Formula; Symmetry; Theory; Result
monoclinic ScIn(PO₄)₂; C2/m; hybrid DFT (HSE06); "cell volume 290.4 Å³; number of formula units Z 2; volume per atom 12.10 Å³"
trigonal Sc₃YIn₂Ga₃N₉; P31m; PET-MAD-S 1.6 (machine-learned potential); cell volume (Z = 1) 202.9 Å³